{"formula": "Ca₂Zn₄InAl₃", "sg": "P4̄m2", "xc": "r²SCAN", "Ca 3d contribution to N(EF) in states per eV per Ca atom": 0.37, "Zn 3d contribution to N(EF) in states per eV per Zn atom": 0.012, "In 5s contribution to N(EF) in states per eV per In atom": 0.037, "In 5p contribution to N(EF) in states per eV per In atom": 0.35, "Al 3p contribution to N(EF) in states per eV per Al atom": 0.50}
{"formula": "Hf₄CoAg", "sg": "P4/mmm", "xc": "r²SCAN", "Hf 5d contribution to N(EF) in states per eV per Hf atom": 0.51, "Co 3d contribution to N(EF) in states per eV per Co atom": 0.41, "Ag 4d contribution to N(EF) in states per eV per Ag atom": 0.038}
{"formula": "TiCrSi₄", "sg": "P2", "xc": "r²SCAN", "Ti 3d contribution to N(EF) in states per eV per Ti atom": 0.71, "Cr 3d contribution to N(EF) in states per eV per Cr atom": 0.80, "Si 3p contribution to N(EF) in states per eV per Si atom": 0.084}
{"formula": "Sr₂Ir₂Zn", "sg": "Immm", "xc": "r²SCAN", "Sr 4d contribution to N(EF) in states per eV per Sr atom": 0.23, "Ir 5d contribution to N(EF) in states per eV per Ir atom": 0.58, "Zn 3d contribution to N(EF) in states per eV per Zn atom": 0.015}
{"formula": "PuBrCl", "sg": "P3m1", "xc": "r2SCAN+rVV10", "Pu 6d contribution to N(EF) in states per eV per Pu atom": 0.026, "Pu 5f contribution to N(EF) in states per eV per Pu atom": 1.30, "Br 4p contribution to N(EF) in states per eV per Br atom": 0.024, "Cl 3p contribution to N(EF) in states per eV per Cl atom": 0.021}
{"formula": "ScPdGa₅", "sg": "P4/mmm", "xc": "r²SCAN", "Sc 3d contribution to N(EF) in states per eV per Sc atom": 0.51, "Pd 4d contribution to N(EF) in states per eV per Pd atom": 0.17, "Ga 4s contribution to N(EF) in states per eV per Ga atom": 0.095, "Ga 4p contribution to N(EF) in states per eV per Ga atom": 0.20}
{"formula": "LaMgAu₄Ga₂", "sg": "R3̄m", "xc": "r²SCAN", "La 5d contribution to N(EF) in states per eV per La atom": 0.69, "La 4f contribution to N(EF) in states per eV per La atom": 0.084, "Au 5d contribution to N(EF) in states per eV per Au atom": 0.083, "Ga 4s contribution to N(EF) in states per eV per Ga atom": 0.074, "Ga 4p contribution to N(EF) in states per eV per Ga atom": 0.52}
{"formula": "Au4InSnBi2", "sg": "Imma", "xc": "r²SCAN", "Au 5d contribution to N(EF) in states per eV per Au atom": 0.090, "In 5s contribution to N(EF) in states per eV per In atom": 0.11, "In 5p contribution to N(EF) in states per eV per In atom": 0.42, "Sn 5s contribution to N(EF) in states per eV per Sn atom": 0.071, "Sn 5p contribution to N(EF) in states per eV per Sn atom": 0.55, "Bi 6s contribution to N(EF) in states per eV per Bi atom": 0.022}